DFT results

| formula | symmetry | method | result |
|---|---|---|---|
| CoGeNS2 | P4/mmm | r²SCAN+rVV10 | density 3.37 g/cm³; energy above competing phases 241 meV/atom; cohesive energy 4.17 eV/atom; states at Fermi level 0.17 per eV per atom |
| Mn3GeN2 | P63/mmc | DFT (r2SCAN) | density 6.459 g/cm³; mean distance to the nearest neighbour 2.186 Å; lattice constant a 2.994 Å; lattice constant c 17.58 Å; mean distance from the Mn site to its first shell of neighbours 2.093 Å |